At the r2SCAN with HSE06 band edges level, fluorine-site sulfur (SF) in 4M-yttrium selenide fluoride (Wyck. 2e, frac. coords [1.02, 0.25, 0.55]) shows a ZPL energy for electron capture by the 0 charge state of 2.19 eV, a structural relaxation energy after a defect of charge 0 captures an electron of 1.06 eV, an avg. phonon energy (e⁻ capture at q = 0) of 31 meV, a HR factor S, lower limit (e⁻ capture, charge state 0) of 34.5, a classical ΔE_b for nonradiative electron capture at charge 0 of 0.30 eV and an emission peak energy for radiative electron capture in charge state 0 of 1.13 eV.